First-principles data

hybrid DFT (HSE06) run on monoclinic BiSr8Sb3Se2 in C2, #5, carriers: both finished: complexity factor of the holes in HSE06 = 0.9, assured complexity factor of the holes in HSE06 = 0.9, least vertical distance from the holes' band to the next, near its edge, in HSE06 = 0.16 eV, greater of the two carriers' density-of-states masses in HSE06 = 0.36 mₑ